First-principles data

When ordered Sn<sub>0.5</sub>Si<sub>0.5</sub>O<sub>2</sub> (Cmmm) is calculated with mBJ, the median energy of optical excitations is 12.86 eV.
When CZGS (Ama2) (-3% biaxial (001) strain at constant perpendicular cell length) is calculated with r2SCAN, the median energy of optical excitations is 5.348 eV, the E<sub>strain</sub> is 20.83 meV atom⁻¹ and the mean in-plane stress σ<sub>∥</sub> (positive = tensile) is -6.219 GPa.